Computed values

When InCsF<sub>3</sub> (space group Fm-3m) is calculated with r²SCAN+rVV10, the density is 5.01 g/cm³ and the cohesive energy is 3.98 eV/atom.